r²SCAN run on tetragonal Zr5MoRh4 (space group #123) finished: wavelength at the reflectance minimum = 420 nm, reflectance at the dip = 44 %